DFT results

r2SCAN meta-GGA run on NbO/ZnO(000-1) interface finished: interface energy = -4.00 J/m²
r2SCAN meta-GGA run on TiN on AlGaAs2(001) finished: interface energy = 1.62 J/m²
r2SCAN meta-GGA run on Hf5Si3 on Si(001), with segregated Y finished: interface energy = 0.60 J/m²
r2SCAN meta-GGA run on TiNi/GaN(000-1) interface finished: interface energy = -0.40 J/m²
r2SCAN meta-GGA run on TiZn3/GaSb(100) interface finished: interface energy = 0.66 J/m²
r2SCAN meta-GGA run on YCu2/3C-SiC(110) interface finished: interface energy = 1.59 J/m²
r2SCAN meta-GGA run on Hf5Si3 on Si(111), with segregated Zn finished: interface energy = 1.08 J/m²
r2SCAN meta-GGA run on W5Si3/F-terminated diamond(100) interface finished: interface energy = -2.11 J/m²
r2SCAN meta-GGA run on Y5Si3/Si(111) interface, with interfacial La finished: interface energy = -0.01 J/m²
r2SCAN meta-GGA run on Ru/InP(100) interface finished: interface energy = 0.32 J/m²
r2SCAN meta-GGA run on VNi2Ga/AlN(10-10) interface finished: interface energy = 2.13 J/m²
r2SCAN meta-GGA run on Tl/ZnS(001) interface finished: interface energy = 0.26 J/m²
r2SCAN meta-GGA run on YCo5/ZnO(0001) interface finished: interface energy = -1.64 J/m²
r2SCAN meta-GGA run on Gd/3C-SiC(100) interface finished: interface energy = 0.81 J/m²
r2SCAN meta-GGA run on NbSi2/Ga2AsSb(001) interface finished: interface energy = 1.48 J/m²
r2SCAN meta-GGA run on Cr/Ge(110) interface finished: interface energy = 1.45 J/m²